Y₃IrCu₂Al₃ (P-62m) was studied in PBEsol, where its E_form equals -0.59 eV atom⁻¹.